Crystal	Space group	Theory	Result
Zr4AsTe5	Cm, No. 8	r²SCAN+rVV10	volume of the unit cell 549.0 Å³; number of atoms in the cell 20
Ti2Au2AlIn	P-4m2, No. 115	PET-OMat-S (machine-learned potential)	cell volume 120.2 Å³; number of formula units Z 1
IrCo3	P-6m2	GGA-PBE	volume of the conventional unit cell 48.43 Å³; number of atoms in the cell 4
PdZnPb8	C222	GGA-PBEsol	unit cell volume 547.8 Å³; number of atoms in the cell 20
HfGeO4	P-4m2	GGA-PBEsol	cell volume (6 atoms) 62.22 Å³
Ag2CuSiSSe3	Cm, No. 8	GGA-PBEsol	unit cell volume (Z = 2) 348.4 Å³
Ru2Ni3AlSi4	Cmmm	GGA-PBEsol	volume of the conventional unit cell (Z = 2) 233.4 Å³
LaPtNi3Pd	Imma, No. 74	r2SCAN meta-GGA	unit cell volume (Z = 4) 378.4 Å³; volume per atom 15.77 Å³
LaRu2Si2	Fmmm	GGA-PBEsol	volume of the unit cell 347.0 Å³; number of formula units Z 4
BeZn4Se2Te3	R3m, No. 160	GGA-PBEsol	unit cell volume (hexagonal axes) 736.2 Å³; number of atoms in the cell 30
rhombohedral Bi	R-3m	GGA-PBEsol	unit cell volume (hexagonal axes) 206.6 Å³; number of atoms in the cell 6
CuGaAl	F-43m	GGA-PBEsol	cell volume 186.2 Å³; number of formula units Z 4
Mg2TeS	Pm, No. 6	r2SCAN meta-GGA	cell volume V 332.5 Å³; number of formula units Z 3; volume per atom 27.71 Å³
BaSnRuO5	Pbam, No. 55	r2SCAN meta-GGA	volume of the unit cell (32 atoms) 473.0 Å³; volume per atom 14.78 Å³
Sr3Al2Sn4	C2/m	HISS	volume of the conventional unit cell (18 atoms) 531.7 Å³
K2YO6I	Fm-3m	r²SCAN+D3(BJ)	unit-cell volume (40 atoms) 551.4 Å³